Computed values

TiRu2NbO8 (space group Cmmm) by HSEsol (remark: another spin order may be lower) -> magnetic moment per formula unit 3.0 μB
NpPd2Sb (space group P4/mmm, no. 123) by r2SCAN+rVV10 -> net magnetic moment per formula unit 4.1 μB
ZrNb2B6 (space group P6/mmm, no. 191) by r²SCAN -> net magnetic moment 0.00 μB/formula unit
V2MoCl6 (space group C2/c) by r2SCAN+U+rVV10 -> total spin moment 0.00 μB/formula unit